{"formula": "Mn5Fe5Si6", "sg": "Amm2", "xc": "r2SCAN", "occupation n_3d per Mn atom": 5.8, "E_F-referenced center of mass of the occupied Mn 3d partial DOS [eV]": -2.70, "occupation n_3d per Fe atom": 7.0, "E_F-referenced center of mass of the occupied Fe 3d partial DOS [eV]": -2.73, "occupation n_3p per Si atom": 3.1, "E_F-referenced center of mass of the occupied Si 3p partial DOS [eV]": -4.73}
{"formula": "Ba3Y2O6", "sg": "I4/mmm", "case": "(101)-oriented surface, outermost layer O, subsurface Y, from the bulk band edges", "xc": "r2SCAN", "surface ionization energy [eV]": 3.99}
{"formula": "YNiBi(110)/La2Zr2O7(110)", "xc": "r²SCAN+rVV10", "work of separation W_sep [J m⁻²]": 0.87, "minimum interfacial distance [Å]": 1.95, "potential step due to the interface dipole [eV]": 1.71}
{"formula": "SrRu2GeP", "sg": "I4mm", "xc": "r2SCAN", "principal EFG component V_zz at the P site [×10²¹ V/m²]": 4.14, "η of the EFG at P": 0.00}
{"formula": "Ti2Bi", "sg": "I4/mmm", "xc": "r2SCAN", "total DOS at the Fermi energy calculated with SOC [per eV per atom]": 0.58}
{"formula": "Cs2KTlCl4", "sg": "P2/m", "xc": "r²SCAN+rVV10", "cell volume per atom [Å³ per atom]": 36.0}
{"formula": "ZrTi4N6", "sg": "Cmcm", "xc": "r2SCAN", "mean interband ε″ (800–2500 nm)": 15}
{"formula": "Li8N2Se", "sg": "I41md", "case": "XPS Li 1s signal, reference: lithium, in space group 229", "xc": "r2SCAN", "binding energy E_B (E_VBM = 0) [eV]": 53.73, "ΔBE [eV]": -0.97, "initial-state term of the binding energy shift ΔE_B [eV]": -2.36, "final-state contribution to the CLS [eV]": 1.38}
{"formula": "ScIr/4H-SiC(000-1) Schottky junction", "xc": "r2SCAN", "interface energy E_int [J m⁻²]": 1.71}
{"formula": "antifluorite Na2Se", "case": "Br substituting for Se (Br_Se)", "xc": "r²SCAN+rVV10 with HSE06 band edges", "(+/0) defect level above the top of the valence band [eV]": 2.96, "(+/0) defect level below the bottom of the conduction band [eV]": 0.09}
{"formula": "Sr2Pd4In3Sb", "sg": "P-4m2", "xc": "r2SCAN", "free-carrier plasma frequency [eV]": 4.21, "√⟨v_F²⟩ [×10⁵ m/s]": 6.51, "ρ_0λ product [×10⁻¹⁶ Ω m²]": 19.0, "ħω_p,min [eV]": 2.62, "plasma frequency along the direction where it is highest [eV]": 4.82, "ρ × λ (best axis) [×10⁻¹⁶ Ω m²]": 14.5}
{"formula": "C15H14N4O6", "sg": "P-1", "xc": "r²SCAN+rVV10", "effective hole mass along a direction 5 degrees from the crystallographic b axis [m_e]": 3.8, "m_h at 6° to the (001) plane normal [m_e]": 27}